Calculated properties

AlInPAs (Pmm2), -1.5% biaxial strain in the (001) plane / RPBE / atomic volume: 25.1 Å³/atom